r2SCAN+rVV10 predicts that NiPdTaTe₃ (P2₁/m, No. 11) has a density of states at the Fermi energy including spin-orbit interaction of 0.38 per eV per atom. DFT (r2SCAN) predicts that CoSn₄ (Ccce, No. 68) has a density of states at the Fermi energy including spin-orbit interaction of 0.38 per eV per atom. DFT (r2SCAN) gives BaSrCu₃AmO₆ (P4mm, No. 99) a density of states at the Fermi energy including spin-orbit interaction of 0.27 per eV per atom. DFT (r2SCAN) gives Li₃Ni₃Sn₂ (R3m, No. 160) a density of states at the Fermi energy including spin-orbit interaction of 0.42 per eV per atom. DFT (r2SCAN) gives YCo₃Sn₂ (P6/mmm, No. 191) a density of states at the Fermi energy including spin-orbit interaction of 0.58 per eV per atom. r2SCAN+U+rVV10 gives Cs₃NaMn₂I₉ (P-3m1, No. 164) a density of states at the Fermi energy including spin-orbit interaction of 0.34 per eV per atom. DFT (r2SCAN) predicts that Sc2Ni15Ir2 (R-3m) has a density of states at the Fermi energy including spin-orbit interaction of 1.02 per eV per atom and an E_coh (SOC) of 4.86 eV per atom. DFT (r2SCAN) gives Fe2Ni5Pt2 (C2/m) a density of states at the Fermi energy including spin-orbit interaction of 0.76 per eV per atom and an E_coh (SOC) of 4.79 eV per atom. DFT (r2SCAN) predicts that Pd₄PtCu₇ (P-3m1, No. 164) has a density of states at the Fermi energy including spin-orbit interaction of 0.42 per eV per atom. DFT (r2SCAN) gives Fe3Pd4Au (Pmma) a density of states at the Fermi energy including spin-orbit interaction of 0.55 per eV per atom. DFT (r2SCAN) predicts that Sc₆Pd₅Sn (Cmmm, No. 65) has a density of states at the Fermi energy including spin-orbit interaction of 0.64 per eV per atom. DFT (r2SCAN) gives MgAu2Al (P63/mmc) a density of states at the Fermi energy including spin-orbit interaction of 0.21 per eV per atom. r2SCAN+rVV10 predicts that Cu₂HgSnTe₂S₂ (C2, No. 5) has a density of states at the Fermi energy including spin-orbit interaction of 0.001 per eV per atom. DFT (r2SCAN) predicts that YCoOs (Imma) has a density of states at the Fermi energy including spin-orbit interaction of 0.48 per eV per atom and an E_coh (SOC) of 5.76 eV per atom. DFT (r2SCAN) gives Ta₃W₆Mo (P2₁/m, No. 11) a density of states at the Fermi energy including spin-orbit interaction of 0.39 per eV per atom. DFT (r2SCAN) gives LaScPt₂Zn₂ (P-3m1, No. 164) a density of states at the Fermi energy including spin-orbit interaction of 0.83 per eV per atom and an E_coh (SOC) of 4.46 eV per atom. r2SCAN+rVV10 gives In₂SnGeTe₄ (P2/m, No. 10) a density of states at the Fermi energy including spin-orbit interaction of 0.41 per eV per atom. DFT (r2SCAN) predicts that NiAu14Sn (Amm2) has a density of states at the Fermi energy including spin-orbit interaction of 0.37 per eV per atom. DFT (r2SCAN) predicts that HfTaV₂Ge₂ (P4mm, No. 99) has a density of states at the Fermi energy including spin-orbit interaction of 0.36 per eV per atom. DFT (r2SCAN) predicts that BaAu₃Sn₄ (P4/mmm, No. 123) has a density of states at the Fermi energy including spin-orbit interaction of 0.34 per eV per atom. DFT (r2SCAN) predicts that Ca₃Ir₄Ga₇ (C2/m, No. 12) has a density of states at the Fermi energy including spin-orbit interaction of 0.41 per eV per atom. DFT (r2SCAN) predicts that La₂Ni₃IrGe₄ (P-4m2, No. 115) has a density of states at the Fermi energy including spin-orbit interaction of 0.49 per eV per atom. DFT (r2SCAN) predicts that Y₂Mg₃Pt₄ (P2₁/c, No. 14) has a density of states at the Fermi energy including spin-orbit interaction of 0.38 per eV per atom and an E_coh (SOC) of 4.75 eV per atom. DFT (r2SCAN) predicts that Sc₂IrSi₃ (Cm, No. 8) has a density of states at the Fermi energy including spin-orbit interaction of 0.53 per eV per atom and an E_coh (SOC) of 5.57 eV per atom. DFT (r2SCAN) predicts that LaCuAu₁₁ (C2/m, No. 12) has a density of states at the Fermi energy including spin-orbit interaction of 0.31 per eV per atom. DFT (r2SCAN) predicts that BiPd₂O₄ (P-1, No. 2) has a density of states at the Fermi energy including spin-orbit interaction of 0.26 per eV per atom. DFT (r2SCAN) gives YbRhCu (Imma) a density of states at the Fermi energy including spin-orbit interaction of 2.26 per eV per atom. DFT (r2SCAN) gives Zr₆IrC₄ (Cmcm, No. 63) a density of states at the Fermi energy including spin-orbit interaction of 0.26 per eV per atom and an E_coh (SOC) of 7.35 eV per atom. DFT (r2SCAN) gives HfTi2Si (Cmcm) a density of states at the Fermi energy including spin-orbit interaction of 0.86 per eV per atom and an E_coh (SOC) of 5.53 eV per atom. DFT (r2SCAN) predicts that Co₂HfSi (Fm-3m, No. 225) has a density of states at the Fermi energy including spin-orbit interaction of 0.17 per eV per atom and an E_coh (SOC) of 5.56 eV per atom. r2SCAN+rVV10 gives Sn₃AsS₆ (P2₁/m, No. 11) a density of states at the Fermi energy including spin-orbit interaction of 0.23 per eV per atom. DFT (r2SCAN) predicts that Hf₄AuSiC₂ (P-6m2, No. 187) has a density of states at the Fermi energy including spin-orbit interaction of 0.42 per eV per atom.